First-principles data

Q: What does PBEsol give for W₂MoSi₆ (tungsten molybdenum silicide) (C222, No. 21)?
A: The unit cell volume (18 atoms) is 239.3 Å³.

Task: estimate the WC result for RbAu₂PTe₄ (I222, No. 23).
Answer: unit cell volume 518.9 Å³ and number of formula units Z 2